| crystal | functional | formation energy [eV/atom] |
|---|---|---|
| thenardite-type Cd$_2$SiO$_4$ | DFT-r2SCAN | -2.07 |